According to r2SCAN, Cr2La3N10Sr2Ti2 [I4/mmm, no. 139] (remark: the magnetic order is undecided) has a magnetic moment of 0.00 μB/formula unit.
According to r²SCAN+rVV10, Ga2O5Se [C2/m, no. 12] has a magnetic moment of 0.00 μB/formula unit.
At the PBE level, YCo9Si2 [I41/amd] shows a magnetic moment of 9.32 μB/formula unit.
At the LDA level, AgBaCuS4V [C2, no. 5] (remark: another spin order may be lower) shows a magnetic moment of 1.00 μB/formula unit.
At the PBEsol level, B2FeTi [Amm2, no. 38] (remark: another spin order may be lower) shows a magnetic moment of 1.71 μB/formula unit.
At the r²SCAN+rVV10 level, CaHIO [P63mc, no. 186] shows a magnetic moment of 0.00 μB/formula unit.
According to r2SCAN, F6NiPRb [P3, no. 143] (remark: another spin order may be lower) has a magnetic moment of 2.00 μB/formula unit.
At the r2SCAN level, LiLuO6Ti2 [R3, no. 146] shows a magnetic moment of 0.00 μB/formula unit.
According to HSE06, Cl6KLiMn [P312, no. 149] (remark: another spin order may be lower) has a magnetic moment of 3.00 μB/formula unit.
According to mBEEF, Ba2CoCu2O2Se2 [I4/mmm, no. 139] (remark: another spin order may be lower) has a magnetic moment of 2.15 μB/formula unit.
At the PBEsol level, Bi2ClGdO4 [P4/mmm, no. 123] (remark: other calculations of this phase find no net moment) shows a magnetic moment of 7.00 μB/formula unit.
According to r2SCAN, O5Pb2Re [P2/c, no. 13] has a magnetic moment of 0.00 μB/formula unit.
At the r²SCAN+rVV10 level, Ge2InLa2 [P4/mbm, no. 127] shows a magnetic moment of 0.00 μB/formula unit.
According to r2SCAN, CuGaMg2Te4 [I-42m, no. 121] has a magnetic moment of 0.00 μB/formula unit.
According to r2SCAN, GaPtZr [P-62c, no. 190] has a magnetic moment of 0.00 μB/formula unit.
At the PW91 level, B2 FeRh [Pm-3m, no. 221] shows a magnetic moment of 4.18 μB/formula unit.
According to r2SCAN, BiMg2S8Sc3 [R-3m, no. 166] has a magnetic moment of 0.00 μB/formula unit.
According to r2SCAN, Ir3LiTi2 [P4/mmm, no. 123] (remark: the magnetic order is undecided) has a magnetic moment of 0.09 μB/formula unit.
According to r²SCAN+U, Nb2Mo2O11 [P-1] has a magnetic moment of 0.00 μB/formula unit.
At the PBE level, RbAl2I7 [I41] shows a magnetic moment of 0.00 μB/formula unit.
At the r2SCAN level, β-AuTi3 [Pm-3n, no. 223] (remark: in its own antiferromagnetic order) shows a magnetic moment of 0.00 μB/formula unit.
At the r²SCAN+rVV10 level, C10H8Br2CuN2 [C2/c] shows a magnetic moment of 1.00 μB/formula unit.
At the PBEsol level, Ni2PdPt2Ru [P4/mmm, no. 123] (remark: another spin order may be lower) shows a magnetic moment of 1.37 μB/formula unit.
According to r2SCAN, AgCd6O8Tl [Fm-3m, no. 225] has a magnetic moment of 0.00 μB/formula unit.
At the r2SCAN level, MgBe2N2 [P-3m1] shows a magnetic moment of 0.00 μB/formula unit.
According to r²SCAN+D4, GeSbSe [P2221, no. 17] has a magnetic moment of 0.00 μB/formula unit.
According to r2SCAN, O5RuY2 [P42/m, no. 84] has a magnetic moment of 0.00 μB/formula unit.
At the r2SCAN level, Tb2YNi2 [C2/m] (remark: 4f moments left out) shows a magnetic moment of 0.36 μB/formula unit.
According to HSE06, GeTaV [P-62m, no. 189] has a magnetic moment of 1.36 μB/formula unit.
At the HSE06 level, SrMg2Cu3As3 [P4/nmm] shows a magnetic moment of 0.00 μB/formula unit.
According to PBEsol, AlIn5Mn6Zr [P-6m2, no. 187] (remark: another spin order may be lower) has a magnetic moment of 13.32 μB/formula unit.
According to r²SCAN+rVV10, ClCs2I3Pd [Amm2, no. 38] has a magnetic moment of 0.00 μB/formula unit.